Calculated properties

r2SCAN run on AuAg₃Ca₂Si₂S₈ (P2) finished: volume of the conventional unit cell = 345.0 Å³, number of formula units Z = 1